[PBEsol] Ba₄CuAgAu₂O₈ [I4/mmm, no. 139], at a pressure of 7.5 GPa: atomic volume = 15.8 Å3/atom